{"formula": "Sc2ZrTiCo4", "sg": "P4/mmm", "xc": "BEEF-vdW", "density of states within about 0.2 eV of the Fermi level [states/eV per atom]": 0.503, "spin polarisation near the Fermi level [%]": 53.12, "largest spin moment on one atom [μB]": 0.885}
{"formula": "Zr4CN3", "sg": "P4/mmm", "case": "(110) surface plane, 9.2 Å thick film", "xc": "rVV10", "density of states within about 0.2 eV of the Fermi level [states/eV per atom]": 0.308}
{"formula": "SnWSSe3", "sg": "Pm", "xc": "rVV10", "density of states within about 0.2 eV of the Fermi level [states/eV per atom]": 0.233}
{"formula": "TiWRu4Al2", "sg": "P4/mmm", "xc": "GAM", "density of states within about 0.2 eV of the Fermi level [states/eV per atom]": 0.095}
{"formula": "Ba2AuCu", "sg": "R3m", "case": "+1.2% uniaxial strain along [1-100]", "xc": "HSE", "density of states within about 0.2 eV of the Fermi level [states/eV per atom]": 0.498, "mean Fermi velocity [10⁵ m/s]": 3.949, "energy relative to the unstrained cell [meV/atom]": 0.585, "uniaxial stress, positive in tension [GPa]": 0.416}
{"formula": "SrYPt2", "sg": "Amm2", "xc": "BLYP", "density of states within about 0.2 eV of the Fermi level [states/eV per atom]": 0.487, "mean Fermi velocity [10⁵ m/s]": 4.861}
{"formula": "Mo2Pt3", "sg": "P3m1", "case": "pressurized to 12 GPa", "xc": "r²SCAN", "density of states within about 0.2 eV of the Fermi level [states/eV per atom]": 0.793}
{"formula": "ZrPdAuSn", "sg": "F-43m", "case": "on the lattice of ZrPdCuSn", "xc": "MS2", "density of states within about 0.2 eV of the Fermi level [states/eV per atom]": 0.325}
{"formula": "MgY2Ag", "sg": "P4mm", "xc": "HSE", "density of states within about 0.2 eV of the Fermi level [states/eV per atom]": 0.844, "mean Fermi velocity [10⁵ m/s]": 4.463}
{"formula": "TiMoPtAl", "sg": "Pmmm", "xc": "vdW-DF3-opt1", "density of states within about 0.2 eV of the Fermi level [states/eV per atom]": 0.851, "mean Fermi velocity [10⁵ m/s]": 3.134}
{"formula": "Ni5Ag4", "sg": "I4/mmm", "xc": "WC", "density of states within about 0.2 eV of the Fermi level [states/eV per atom]": 1.309, "spin polarisation near the Fermi level [%]": -68.68, "largest spin moment on one atom [μB]": 0.478}
{"formula": "Cu7Ge", "sg": "Fm-3m", "xc": "MS2", "density of states within about 0.2 eV of the Fermi level [states/eV per atom]": 0.271}
{"formula": "SrIr2In2", "sg": "P4/nmm", "xc": "r²SCAN", "density of states within about 0.2 eV of the Fermi level [states/eV per atom]": 0.390}
{"formula": "ε-tricobalt nitride", "case": "(11-20) in-plane biaxial strain of -1.5%", "xc": "r²SCAN", "density of states within about 0.2 eV of the Fermi level [states/eV per atom]": 0.917, "spin polarisation near the Fermi level [%]": -64.31, "largest spin moment on one atom [μB]": 1.294}
{"formula": "Y3Cu2In3", "sg": "P-62m", "xc": "optPBE-vdW", "density of states within about 0.2 eV of the Fermi level [states/eV per atom]": 0.610}
{"formula": "TiZr2Cu", "sg": "P4mm", "xc": "LAK", "density of states within about 0.2 eV of the Fermi level [states/eV per atom]": 0.733, "mean Fermi velocity [10⁵ m/s]": 2.338}
{"formula": "trimanganese silicide (Mn3Si)", "sg": "Pm-3n", "xc": "r²SCAN", "remark": "doubtful: the run may have ended in a false, metastable or unconverged electronic or spin state", "density of states within about 0.2 eV of the Fermi level [states/eV per atom]": 0.724, "spin polarisation near the Fermi level [%]": 46.39, "largest spin moment on one atom [μB]": 1.784, "experiment": "Mn3Si (DO3, Fm-3m): ordered moment = 1.72 μB (for Mn, B site)"}
{"formula": "MgAlIn2", "sg": "I-4m2", "case": "(001) in-plane biaxial strain of +1.5%", "xc": "r²SCAN", "density of states within about 0.2 eV of the Fermi level [states/eV per atom]": 0.378, "mean Fermi velocity [10⁵ m/s]": 12.75, "mean in-plane stress, positive in tension [GPa]": 1.092}
{"formula": "LaZnCu4", "sg": "F-43m", "xc": "HSE", "density of states within about 0.2 eV of the Fermi level [states/eV per atom]": 0.389, "shear modulus (Hill average) [GPa]": 31.46, "Young's modulus (Hill average) [GPa]": 84.15, "elastic constant C11 [GPa]": 118.4, "elastic constant C12 [GPa]": 70.11, "elastic constant C44 [GPa]": 37.56}
{"formula": "Sr3CoO6", "sg": "C2/m", "case": "on the lattice of Ba3CoO6", "xc": "PBEsol+SOC", "density of states within about 0.2 eV of the Fermi level [states/eV per atom]": 0.646, "largest spin moment on one atom [μB]": 1.440, "largest orbital moment on one atom, in size [μB]": 0.042}
{"formula": "ErCoC", "sg": "P4_2/mmc", "case": "+1.6% [100] uniaxial strain, lateral dimensions fixed", "xc": "r²SCAN", "remark": "doubtful: the cells may be in different spin or electronic states, so their differences needn't come from the stated change", "density of states within about 0.2 eV of the Fermi level [states/eV per atom]": 0.584, "spin polarisation near the Fermi level [%]": -40.77, "largest spin moment on one atom [μB]": 2.919, "energy relative to the unstrained cell [meV/atom]": 15.83, "uniaxial stress, positive in tension [GPa]": 4.929}
{"formula": "NbCrS5", "sg": "P2_1/m", "case": "ultrathin sheet, N = 2 layers", "xc": "HISS", "density of states within about 0.2 eV of the Fermi level [states/eV per atom]": 0.109, "spin polarisation near the Fermi level [%]": 88.76, "largest spin moment on one atom [μB]": 2.919}
{"formula": "Cu3VS4", "sg": "P-43m", "xc": "r²SCAN", "density of states within about 0.2 eV of the Fermi level [states/eV per atom]": 0.161}
{"formula": "CuInSb", "sg": "P4/nmm", "xc": "HSE", "density of states within about 0.2 eV of the Fermi level [states/eV per atom]": 0.384}